Computed values

geikielite (MgTiO3) [R-3], -1.5% uniaxial strain along [0001] by DFT (PBEsol) → energy relative to the unstrained structure 1.723 meV/atom, stress along the uniaxial loading direction (positive for tension) -3.511 GPa
B11 AgTi [P4/nmm], at 600 K by DFT (r2SCAN) → phonon frequency below which 50% of the heat is carried 127 cm-1, phonon frequency below which 90% of the heat is carried 235 cm-1
KInO2 [R-3m] by optPBE-vdW → V/N 17.6 Å³/atom
cesium silver calcium chloride (CsAgCaCl₄) [P2₁/m] by r2SCAN+rVV10 → V/N 29.1 Å³/atom
Pt2SeS [Fmmm], -0.75% uniaxial strain along [100] by hybrid DFT (HSE06) → d_max from S to its first coordination shell 2.358 Å, avg. transverse strain εT 0.156 %
intermetallic NiCu₃ [Pm-3m] by MACE-MPA-0 (machine-learned potential) (remark: without LO-TO splitting) → ω_max(Γ) 242 cm-1
intermetallic RbK₃Au₂Bi₂ [Pm] by r2SCAN+rVV10 → electron effective mass 0.37 m₀
L10 FePt [P4/mmm] by DFT (r2SCAN) → average net Bader charge per Fe atom 0.78 e, average net Bader charge per Pt atom -0.78 e
magnesium platinum aluminum silicide (Mg₃PtAl₃Si₂) [P-62m] by DFT (r2SCAN) → D(EF) 0.19 per eV per atom
Rb3Mn2Cl8 [C2/m] by r2SCAN+U+rVV10 → magnetization M 0.00 μB/atom
neptunium manganese germanide (NpMn₂Ge₂) [I4/mmm] by DFT (r2SCAN) → compression modulus 82 GPa
intermetallic TiAl [Cmcm] by DFT (r2SCAN) → formation energy from the elements -0.39 eV atom⁻¹ [experiment: TiAl (P4/mmm): formation enthalpy = -75 kJ/mol (298 K)]
cesium scandium neptunium sulfide (Cs₄ScNp₃S₈) [R-3m] by r2SCAN+rVV10 → magnetic polarization J 0.30 T
cesium tungsten oxide (Cs₂WO₄) [I-42m] by DFT (PBEsol) → lowest zone-centre optic mode frequency (negative when imaginary) 31.55 cm-1, direction-averaged optical dielectric constant 2.205, directionally averaged long-wavelength refractive index 1.485, birefringence n∥ − n⊥ relative to the optic axis 0.003
fcc Al(111) deposited on emplectite BiCuS₂(001), coincidence cell 2 by r2SCAN+rVV10 with HSE06 band edges (remark: this method failed a lab check: a barrier's change between two metals on one substrate) → barrier height ΦBn 0.0416 eV, barrier height ΦBp 1.16 eV
Sr4SCl6 [P42/nmc] by r2SCAN+rVV10 → Bader volume averaged over Sr sites 19.1 Å^3, Bader volume averaged over S sites 43.9 Å^3, Bader volume averaged over Cl sites 33.7 Å^3
Ge₂InNaO₆ pyroxene by DFT (r2SCAN) → average phonon frequency of the Na atoms 168 cm-1, average phonon frequency of the In atoms 176 cm-1, average phonon frequency of the Ge atoms 300 cm-1, average phonon frequency of the O atoms 464 cm-1
GdSi2 on diamond(001) by DFT (r2SCAN) → interfacial energy 3.65 J/m^2
nickel palladium oxide (NiPdO₃) [C2/m] by r2SCAN+U → V/N 11.2 Å³/atom
zinc chromium tin oxide (ZnCr₂SnO₆) [R3] by r2SCAN+U → Bader volume averaged over Zn sites 9.2 Å^3, Bader volume averaged over Cr sites 7.8 Å^3, Bader volume averaged over Sn sites 10.2 Å^3, Bader volume averaged over O sites 11.7 Å^3
barium lead tantalum oxide (BaPbTa₂O₆) [P4/mmm], -1% biaxial strain in the (001) plane by MACE-MPA-0 (machine-learned potential) → V/N 13.8 Å³/atom
LiMoN2 [R3m] by hybrid DFT (HSE06) → calculated energy band gap 0.00 eV
AsHfTe [Immm] by DFT (r2SCAN) → absorption cross section per unit volume of a small sphere in water from 400 to 700 nm 12 μm²/μm³, absorption cross section per unit volume of a small sphere in water from 700 to 1350 nm 5.3 μm²/μm³
intermetallic BaPt₂InSn [P4/nmm] by DFT (r2SCAN) → Drude plasma frequency 4.19 eV, Fermi-surface rms average of vF 6.37 ×10⁵ m/s, ρ0 × λ 18.7 ×10⁻¹⁶ Ω m², ħω_p,min 2.33 eV, largest principal value of ωp 4.86 eV, resistivity–mean free path product along the best axis 14.1 ×10⁻¹⁶ Ω m²